Computed values

1. Ca6SnO8 in Fm-3m, Ca vacancy: r2SCAN with HSE06 band edges (remark: further charges may be stable) ZPL energy for electron capture by the -1 charge state 3.12 eV, Franck–Condon relaxation energy on electron trapping by the -1 charge state 0.84 eV, avg. phonon energy (e⁻ capture at q = -1) 53 meV, lower-bound estimate of the Huang–Rhys parameter S for electron trapping in charge state -1 15.9, configuration-coordinate crossing-point barrier for electron capture by the -1 charge state 1.53 eV, emission peak energy for radiative electron capture in charge state -1 2.27 eV
2. ZnTe in F4̄3m, Te on the Zn site: r2SCAN+rVV10 with HSE06 band edges zero-phonon line energy E_ZPL for capture of a hole by the defect with charge -1 1.42 eV, mean phonon energy of the q → q + 1 hole-capture transition with q = -1 9 meV
3. WCu₂O₄ in P1̄, Gd substituting for Cu, on the 2i (0.22, 0.7, 0.4) site: r2SCAN with HSE06 band edges (remark: further charges may be stable) zero-phonon line energy E_ZPL for capture of a hole by the defect with charge +1 1.37 eV, lattice reorganization energy λ (h⁺ capture, initial q = +1) 0.32 eV, mean phonon energy of the q → q + 1 hole-capture transition with q = +1 70 meV, lower bound to the Huang-Rhys S factor for hole capture at a centre in charge state +1 4.7, classical hole capture barrier from the configuration coordinate diagram (initial charge +1) 0.84 eV, luminescence peak if a centre of charge +1 captures a hole radiatively 1.05 eV
4. AgMoO₆P in P2₁/c, S substituting for O, at (0.04, 0.16, 0.76) on a 4e lattice site: r2SCAN with HSE06 band edges ZPL energy for electron capture by the +1 charge state 2.23 eV, Franck–Condon relaxation energy on electron trapping by the +1 charge state 0.64 eV, avg. phonon energy (e⁻ capture at q = +1) 61 meV, configuration-coordinate crossing-point barrier for electron capture by the +1 charge state 1.00 eV, emission peak energy for radiative electron capture in charge state +1 1.59 eV, spectral width of the emission at T = 300 K (e⁻ capture, initial q = +1) 0.51 eV
5. minrecordite (CaZnC₂O₆), N substituting for O: r2SCAN with HSE06 band edges (remark: further charges may be stable) ZPL energy for electron capture by the 0 charge state 3.30 eV, Franck–Condon relaxation energy on electron trapping by the 0 charge state 1.41 eV, avg. phonon energy (e⁻ capture at q = 0) 94 meV, lower-bound estimate of the Huang–Rhys parameter S for electron trapping in charge state 0 14.9, configuration-coordinate crossing-point barrier for electron capture by the 0 charge state 0.64 eV, emission peak energy for radiative electron capture in charge state 0 1.89 eV
6. Y4Al2O9 in P21/c, interstitial Y: r2SCAN with HSE06 band edges zero-phonon line energy E_ZPL for capture of a hole by the defect with charge +2 4.74 eV, lattice reorganization energy λ (h⁺ capture, initial q = +2) 1.09 eV, luminescence peak if a centre of charge +2 captures a hole radiatively 3.65 eV, emission linewidth at 300 K for hole capture by the +2 charge state 0.67 eV
7. wurtzite ZnS, P substituting for S: r2SCAN with HSE06 band edges ZPL energy for electron capture by the 0 charge state 2.48 eV, Franck–Condon relaxation energy on electron trapping by the 0 charge state 0.25 eV, avg. phonon energy (e⁻ capture at q = 0) 33 meV, lower-bound estimate of the Huang–Rhys parameter S for electron trapping in charge state 0 7.5, configuration-coordinate crossing-point barrier for electron capture by the 0 charge state 5.01 eV, emission peak energy for radiative electron capture in charge state 0 2.24 eV
8. NASICON-type SrZr₄P₆O₂₄, Sr self-interstitial: r2SCAN with HSE06 band edges (remark: further charges may be stable) zero-phonon line energy E_ZPL for capture of a hole by the defect with charge +1 5.34 eV, lattice reorganization energy λ (h⁺ capture, initial q = +1) 0.59 eV, mean phonon energy of the q → q + 1 hole-capture transition with q = +1 99 meV, lower bound to the Huang-Rhys S factor for hole capture at a centre in charge state +1 6.0, luminescence peak if a centre of charge +1 captures a hole radiatively 4.74 eV
9. rutile TiO₂, Ag substituting for Ti: HSE06 hybrid DFT zero-phonon line energy E_ZPL for capture of a hole by the defect with charge -3 1.86 eV, lattice reorganization energy λ (h⁺ capture, initial q = -3) 0.78 eV, mean phonon energy of the q → q + 1 hole-capture transition with q = -3 76 meV, lower bound to the Huang-Rhys S factor for hole capture at a centre in charge state -3 10.2, classical hole capture barrier from the configuration coordinate diagram (initial charge -3) 0.38 eV, luminescence peak if a centre of charge -3 captures a hole radiatively 1.08 eV
10. cubic La₂O₃, Mg substituting for La, 8a site at (0, 0, 0): r2SCAN with HSE06 band edges ZPL energy for electron capture by the 0 charge state 3.93 eV, Franck–Condon relaxation energy on electron trapping by the 0 charge state 1.41 eV, avg. phonon energy (e⁻ capture at q = 0) 47 meV, lower-bound estimate of the Huang–Rhys parameter S for electron trapping in charge state 0 29.8, emission peak energy for radiative electron capture in charge state 0 2.53 eV
11. wurtzite ZnO, missing O atom: r2SCAN with HSE06 band edges (remark: further charges may be stable) ZPL energy for electron capture by the +1 charge state 1.31 eV, Franck–Condon relaxation energy on electron trapping by the +1 charge state 0.98 eV, avg. phonon energy (e⁻ capture at q = +1) 24 meV, lower-bound estimate of the Huang–Rhys parameter S for electron trapping in charge state +1 40.3, configuration-coordinate crossing-point barrier for electron capture by the +1 charge state 0.03 eV
12. ZnMgS₂ in Pmc2₁, S self-interstitial: r2SCAN with HSE06 band edges zero-phonon line energy E_ZPL for capture of a hole by the defect with charge -2 2.85 eV, lattice reorganization energy λ (h⁺ capture, initial q = -2) 1.11 eV, luminescence peak if a centre of charge -2 captures a hole radiatively 1.74 eV, emission linewidth at 300 K for hole capture by the -2 charge state 0.57 eV
13. Ti₂CaO₅ in Pbam, Ni substituting for Ti, Wyckoff site 4h, x = 0.12, y = 0.64, z = 0.5: r2SCAN with HSE06 band edges (remark: further charges may be stable) zero-phonon line energy E_ZPL for capture of a hole by the defect with charge -2 2.66 eV, lattice reorganization energy λ (h⁺ capture, initial q = -2) 0.96 eV, mean phonon energy of the q → q + 1 hole-capture transition with q = -2 66 meV, lower bound to the Huang-Rhys S factor for hole capture at a centre in charge state -2 14.5, classical hole capture barrier from the configuration coordinate diagram (initial charge -2) 0.75 eV, luminescence peak if a centre of charge -2 captures a hole radiatively 1.70 eV
14. wurtzite-derived CdGeN₂, N self-interstitial: r2SCAN with HSE06 band edges (remark: further charges may be stable) ZPL energy for electron capture by the +2 charge state 1.20 eV, Franck–Condon relaxation energy on electron trapping by the +2 charge state 0.69 eV, avg. phonon energy (e⁻ capture at q = +2) 145 meV
15. C₂H₉BKN in P2₁/c, missing N atom: r2SCAN+rVV10 with HSE06 band edges zero-phonon line energy E_ZPL for capture of a hole by the defect with charge -1 3.29 eV, lattice reorganization energy λ (h⁺ capture, initial q = -1) 1.62 eV, luminescence peak if a centre of charge -1 captures a hole radiatively 1.67 eV, emission linewidth at 300 K for hole capture by the -1 charge state 0.92 eV
16. Hf₂MgO₅ in Cmcm, missing Mg atom: r2SCAN with HSE06 band edges ZPL energy for electron capture by the -1 charge state 4.20 eV, Franck–Condon relaxation energy on electron trapping by the -1 charge state 1.64 eV, avg. phonon energy (e⁻ capture at q = -1) 53 meV, lower-bound estimate of the Huang–Rhys parameter S for electron trapping in charge state -1 31.0, configuration-coordinate crossing-point barrier for electron capture by the -1 charge state 0.99 eV, emission peak energy for radiative electron capture in charge state -1 2.56 eV
17. SrBa₂As₄ in Fdd2, Se substituting for As, site multiplicity 16, Wyckoff letter b, coordinates 0.09, 0.33, 1.0: r2SCAN+rVV10 with HSE06 band edges ZPL energy for electron capture by the +1 charge state 0.70 eV, Franck–Condon relaxation energy on electron trapping by the +1 charge state 0.53 eV, avg. phonon energy (e⁻ capture at q = +1) 13 meV, lower-bound estimate of the Huang–Rhys parameter S for electron trapping in charge state +1 41.4, configuration-coordinate crossing-point barrier for electron capture by the +1 charge state 0.01 eV
18. SnPtCa₂O₆ in P2₁/c, missing O atom, at (0.14, 0.2, 0.45) on a 4e lattice site: r2SCAN with HSE06 band edges ZPL energy for electron capture by the +1 charge state 1.64 eV, Franck–Condon relaxation energy on electron trapping by the +1 charge state 0.70 eV, avg. phonon energy (e⁻ capture at q = +1) 43 meV, lower-bound estimate of the Huang–Rhys parameter S for electron trapping in charge state +1 16.4, configuration-coordinate crossing-point barrier for electron capture by the +1 charge state 0.31 eV, emission peak energy for radiative electron capture in charge state +1 0.94 eV
19. PdGeO₄ in C2/m, missing O atom, on the 4i (0.11, 0, 0.38) site: r2SCAN+rVV10 with HSE06 band edges (remark: further charges may be stable) zero-phonon line energy E_ZPL for capture of a hole by the defect with charge 0 1.92 eV, lattice reorganization energy λ (h⁺ capture, initial q = 0) 0.57 eV, mean phonon energy of the q → q + 1 hole-capture transition with q = 0 45 meV, lower bound to the Huang-Rhys S factor for hole capture at a centre in charge state 0 12.8, classical hole capture barrier from the configuration coordinate diagram (initial charge 0) 0.79 eV, luminescence peak if a centre of charge 0 captures a hole radiatively 1.35 eV
20. TiZrCa₂Si₂O₁₀ in P1̄, P substituting for Si: r2SCAN with HSE06 band edges (remark: further charges may be stable) zero-phonon line energy E_ZPL for capture of a hole by the defect with charge 0 3.85 eV, lattice reorganization energy λ (h⁺ capture, initial q = 0) 0.97 eV, mean phonon energy of the q → q + 1 hole-capture transition with q = 0 86 meV, lower bound to the Huang-Rhys S factor for hole capture at a centre in charge state 0 11.3, classical hole capture barrier from the configuration coordinate diagram (initial charge 0) 2.12 eV, luminescence peak if a centre of charge 0 captures a hole radiatively 2.87 eV
21. ZnMg₄Se₅ in R3m, Zn on the Se site, 3a site at (0, 0, 0.95): r2SCAN+rVV10 with HSE06 band edges (remark: further charges may be stable) zero-phonon line energy E_ZPL for capture of a hole by the defect with charge 0 2.00 eV, lattice reorganization energy λ (h⁺ capture, initial q = 0) 0.46 eV, luminescence peak if a centre of charge 0 captures a hole radiatively 1.54 eV, emission linewidth at 300 K for hole capture by the 0 charge state 0.39 eV
22. monoclinic As2Se3 in P21/c, interstitial Co: r2SCAN+rVV10 with HSE06 band edges zero-phonon line energy E_ZPL for capture of a hole by the defect with charge -1 1.12 eV, lattice reorganization energy λ (h⁺ capture, initial q = -1) 0.26 eV, mean phonon energy of the q → q + 1 hole-capture transition with q = -1 19 meV, lower bound to the Huang-Rhys S factor for hole capture at a centre in charge state -1 13.9, classical hole capture barrier from the configuration coordinate diagram (initial charge -1) 0.71 eV, luminescence peak if a centre of charge -1 captures a hole radiatively 0.86 eV
23. chalcopyrite CdGeP2 in I-42d, Sb on Ge's site: r2SCAN with HSE06 band edges zero-phonon line energy E_ZPL for capture of a hole by the defect with charge 0 1.39 eV, lattice reorganization energy λ (h⁺ capture, initial q = 0) 0.32 eV, mean phonon energy of the q → q + 1 hole-capture transition with q = 0 27 meV, lower bound to the Huang-Rhys S factor for hole capture at a centre in charge state 0 12.0, classical hole capture barrier from the configuration coordinate diagram (initial charge 0) 0.89 eV, luminescence peak if a centre of charge 0 captures a hole radiatively 1.07 eV
24. Ba4SeS3 in Cmmm, Se on S's site, site 4e at 0.25 0.25 0: r2SCAN+rVV10 with HSE06 band edges ZPL energy for electron capture by the +1 charge state 2.77 eV, Franck–Condon relaxation energy on electron trapping by the +1 charge state 0.38 eV, avg. phonon energy (e⁻ capture at q = +1) 18 meV, lower-bound estimate of the Huang–Rhys parameter S for electron trapping in charge state +1 21.0, configuration-coordinate crossing-point barrier for electron capture by the +1 charge state 3.76 eV, emission peak energy for radiative electron capture in charge state +1 2.39 eV
25. polar orthorhombic ZrO₂, Ti interstitial: HSE06 hybrid DFT (remark: further charges may be stable) ZPL energy for electron capture by the +4 charge state 2.82 eV, spectral width of the emission at T = 300 K (e⁻ capture, initial q = +4) 0.72 eV
26. RhGeTe3 in R-3, O on Te's site: r2SCAN+rVV10 with HSE06 band edges zero-phonon line energy E_ZPL for capture of a hole by the defect with charge -1 0.41 eV, lattice reorganization energy λ (h⁺ capture, initial q = -1) 0.08 eV, luminescence peak if a centre of charge -1 captures a hole radiatively 0.33 eV, emission linewidth at 300 K for hole capture by the -1 charge state 0.15 eV
27. zinc-blende ZnSe in F-43m, As on Se's site: HSE06 hybrid DFT (remark: further charges may be stable) ZPL energy for electron capture by the 0 charge state 1.77 eV, Franck–Condon relaxation energy on electron trapping by the 0 charge state 0.38 eV, avg. phonon energy (e⁻ capture at q = 0) 25 meV, lower-bound estimate of the Huang–Rhys parameter S for electron trapping in charge state 0 15.2, configuration-coordinate crossing-point barrier for electron capture by the 0 charge state 1.28 eV, emission peak energy for radiative electron capture in charge state 0 1.39 eV
28. MgNa₂Si₅O₁₂ in P2/c, Mg on the Si site, crystallographic site 2f, (x, y, z) = (0.5, 0.85, 0.25): r2SCAN with HSE06 band edges (remark: further charges may be stable) ZPL energy for electron capture by the -1 charge state 4.53 eV, Franck–Condon relaxation energy on electron trapping by the -1 charge state 1.78 eV, avg. phonon energy (e⁻ capture at q = -1) 76 meV, lower-bound estimate of the Huang–Rhys parameter S for electron trapping in charge state -1 23.4, configuration-coordinate crossing-point barrier for electron capture by the -1 charge state 1.06 eV, emission peak energy for radiative electron capture in charge state -1 2.75 eV
29. GaSb-I, H interstitial: r2SCAN+rVV10 with HSE06 band edges zero-phonon line energy E_ZPL for capture of a hole by the defect with charge 0 0.66 eV, lattice reorganization energy λ (h⁺ capture, initial q = 0) 0.33 eV, mean phonon energy of the q → q + 1 hole-capture transition with q = 0 123 meV, classical hole capture barrier from the configuration coordinate diagram (initial charge 0) 0.08 eV
30. Ti₂PtBa₄O₁₀ in Cmce, missing Pt atom: r2SCAN with HSE06 band edges (remark: further charges may be stable) ZPL energy for electron capture by the -3 charge state 2.68 eV, Franck–Condon relaxation energy on electron trapping by the -3 charge state 0.95 eV, avg. phonon energy (e⁻ capture at q = -3) 48 meV, lower-bound estimate of the Huang–Rhys parameter S for electron trapping in charge state -3 19.8, configuration-coordinate crossing-point barrier for electron capture by the -3 charge state 0.79 eV, emission peak energy for radiative electron capture in charge state -3 1.73 eV
31. Ba₂B₄Se₁₃ in P2₁/c, Br substituting for Se, at (0.46, 0.23, 0.94) on a 4e lattice site: r2SCAN with HSE06 band edges ZPL energy for electron capture by the 0 charge state 1.34 eV, Franck–Condon relaxation energy on electron trapping by the 0 charge state 0.80 eV, avg. phonon energy (e⁻ capture at q = 0) 24 meV, configuration-coordinate crossing-point barrier for electron capture by the 0 charge state 0.09 eV, emission peak energy for radiative electron capture in charge state 0 0.55 eV, spectral width of the emission at T = 300 K (e⁻ capture, initial q = 0) 0.49 eV
32. Ca₃AsCl₃ in Pm3̄m, O substituting for Cl: r2SCAN+rVV10 with HSE06 band edges (remark: further charges may be stable) ZPL energy for electron capture by the 0 charge state 2.17 eV, Franck–Condon relaxation energy on electron trapping by the 0 charge state 0.60 eV, avg. phonon energy (e⁻ capture at q = 0) 31 meV, lower-bound estimate of the Huang–Rhys parameter S for electron trapping in charge state 0 19.4, configuration-coordinate crossing-point barrier for electron capture by the 0 charge state 1.03 eV, emission peak energy for radiative electron capture in charge state 0 1.57 eV